- PaHTeBr in R3m: r2SCAN+rVV10 bulk resistivity times mean free path along the axis where the product is largest 266 ×10⁻¹⁶ Ω m², current spin polarization 100 %
- Ca2Pd3ZnSn4 in P-4m2: r2SCAN meta-GGA bulk resistivity times mean free path along the axis where the product is largest 20.9 ×10⁻¹⁶ Ω m²
- Sr3Au4Al7 in C2/m: r2SCAN meta-GGA bulk resistivity times mean free path along the axis where the product is largest 48.4 ×10⁻¹⁶ Ω m²
- Pd9AgBi2 in P4/mmm: r2SCAN meta-GGA bulk resistivity times mean free path along the axis where the product is largest 22.9 ×10⁻¹⁶ Ω m²